Simulation summary

[GGA-PBEsol] Sc2Rh3In2 in R-3m: volume of the unit cell (hexagonal axes, 21 atoms) = 375.4 Å³
[GGA-PBEsol] AgReO4 in I-4: unit cell volume (Z = 2) = 357.1 Å³
[GGA-PBEsol] monoclinic K₃Sc₇Zr₃Se₁₅ in Cm: cell volume V = 1390 Å³, number of atoms in the cell = 56, volume per atom = 24.83 Å³
[GGA-PBEsol] cubic Fe₂NiSn in F4̄3m: volume of the conventional unit cell (Z = 4) = 208.3 Å³, volume per atom = 13.02 Å³
[r²SCAN] orthorhombic Cu₄InSn₂Sb in Pmm2: volume of the unit cell = 145.6 Å³, number of atoms in the cell = 8
[vdW-DF-cx] monoclinic Na₁₀In₂Se₇S in Pm: cell volume V (20 atoms) = 526.6 Å³
[r²SCAN] triclinic Be₂Al₆O₁₁ in P1̄: volume of the unit cell (Z = 2) = 315.4 Å³
[GGA-PBEsol] rhombohedral Mg₂AlGa₃O₈ in R3̄m: unit cell volume (hexagonal axes, 42 atoms) = 428.7 Å³
[r²SCAN+rVV10] orthorhombic Si₃N in Cmmm: unit cell volume (16 atoms) = 525.2 Å³
[PBE+D3(BJ)] Cd3Bi2S2Cl8 in C2/m: cell volume (30 atoms) = 780.3 Å³
[GFN1-xTB (tight binding)] trigonal In₃PAs₂ in P3m1: volume of the conventional unit cell (6 atoms) = 165.1 Å³
[HSE] CoPtNi2Ag4 in I4mm (remark: doubtful): unit cell volume (16 atoms) = 246.4 Å³
[GGA-PBEsol] NaInClBr in P4mm: unit cell volume (Z = 1) = 101.7 Å³, volume per atom = 25.43 Å³
[r²SCAN] Mn4FeGe3 in P-31m: volume of the unit cell (16 atoms) = 221.8 Å³, volume per atom = 13.86 Å³
[r²SCAN] Sr3Al10Si2 in C2/m: conventional cell volume = 647.1 Å³, number of formula units Z = 2
[LDA] tetragonal BaCdAsF in P4/nmm: unit cell volume = 174.8 Å³, number of formula units Z = 2